crystal, space group, method, lightness (L*), CIELAB a*, CIE b*, CIELAB chroma
AuPt2Y3, Cmmm, DFT-r2SCAN, 70, -1, 13, 13